YNi2Au3 (Cm, #8); r2SCAN; net magnetic moment 0.00 μB/atom